r²SCAN+rVV10 predicts that CsTh2As3 in P-6m2 has a unit-cell volume of 197.2 Å³ and a number of atoms in the cell of 6.
DFT-r2SCAN predicts that orthorhombic Ni$_{3}$PtZn$_{4}$ in Pmmm, No. 47 has a unit-cell volume of 98.08 Å³, a number of formula units Z of 1 and a volume per atom of 12.26 Å³.
MACE-MPA-0 (machine-learned potential) predicts that PbAl2SnO6 in Amm2 has a unit-cell volume (20 atoms) of 232.8 Å³.
DFT-r2SCAN predicts that cubic Zn$_{2}$GeO$_{3}$ in Fm$\bar{3}$c, No. 226 has a unit-cell volume (192 atoms) of 2496 Å³ and a volume per atom of 13.00 Å³.
BEEF-vdW predicts that orthorhombic In$_{3}$LaY$_{2}$Ga$_{3}$ in Amm2, No. 38 has a unit-cell volume of 443.4 Å³ and a number of formula units Z of 2.
r²SCAN+rVV10 gives monoclinic Sr$_{2}$LaGa$_{11}$O$_{20}$ in Cm, No. 8 a unit-cell volume of 852.7 Å³, a number of formula units Z of 2 and a volume per atom of 12.54 Å³.
AM05 predicts that orthorhombic iron monoboride in Cmcm, No. 63 has a unit-cell volume (8 atoms) of 61.21 Å³.
rVV10 gives monoclinic Pb$_{4}$Br$_{4}$I$_{3}$Cl in Cm, No. 8 a unit-cell volume (24 atoms) of 921.8 Å³.
DFT-PBEsol predicts that cubic Li$_{4}$H$_{3}$Cl in Pm$\bar{3}$m, No. 221 has a unit-cell volume of 89.67 Å³ and a number of formula units Z of 1.
DFT-r2SCAN gives tetragonal TaVW$_{6}$ in P4/mmm, No. 123 a unit-cell volume of 126.2 Å³ and a number of atoms in the cell of 8.
optB88-vdW gives monoclinic Hf$_{4}$Se$_{7}$Te in Cm, No. 8 a unit-cell volume (24 atoms) of 639.2 Å³ and a volume per atom of 26.63 Å³.
DFT (LDA) predicts that orthorhombic Al$_{3}$P$_{2}$As in Imm2, No. 44 has a unit-cell volume (12 atoms) of 249.8 Å³ and a volume per atom of 20.82 Å³.
r²SCAN+rVV10 gives monoclinic C$_{14}$H$_{10}$O$_{8}$ in C2/c, No. 15 a unit-cell volume of 1239 Å³, a number of formula units Z of 4 and a volume per atom of 9.680 Å³.
r²SCAN+U gives orthorhombic NiMo$_{2}$O$_{6}$ in Pbcn, No. 60 a unit-cell volume of 392.8 Å³, a number of atoms in the cell of 36 and a volume per atom of 10.91 Å³.
DFT-PBE gives sphalerite-type cadmium selenide a unit-cell volume (8 atoms) of 239.2 Å³.
r²SCAN+rVV10 predicts that orthorhombic CaAgBi in Pnma, No. 62 has a unit-cell volume (12 atoms) of 313.3 Å³.
DFT-r2SCAN gives tetragonal Ir$_{3}$Si in P4/mbm, No. 127 a unit-cell volume of 109.4 Å³ and a number of formula units Z of 2.
r²SCAN+rVV10 predicts that monoclinic KNb$_{4}$Sb$_{5}$O$_{18}$ in Cm, No. 8 has a unit-cell volume of 779.0 Å³ and a number of formula units Z of 2.
vdW-DF2 predicts that rhombohedral MgGe$_{2}$ in R$\bar{3}$m, No. 166 has a unit-cell volume (hexagonal axes) of 217.4 Å³ and a number of formula units Z of 3.
DFT-PBE gives hexagonal rubidium orthoborate in P6$_{3}$/m, No. 176 a unit-cell volume (14 atoms) of 349.0 Å³.
DFT-r2SCAN gives orthorhombic Ba$_{2}$GaSe$_{3}$ in Cmce, No. 64 a unit-cell volume (Z = 8) of 1679 Å³.
DFT-r2SCAN gives HfRh in Pm-3m a unit-cell volume (Z = 1) of 34.34 Å³.
DFT-r2SCAN gives cubic ZrCo$_{2}$In in Fm$\bar{3}$m, No. 225 a unit-cell volume of 244.8 Å³ and a number of atoms in the cell of 16.
DFT-PBE gives orthorhombic calcium sulfite in Pnma, No. 62 a unit-cell volume (20 atoms) of 286.9 Å³ and a volume per atom of 14.34 Å³.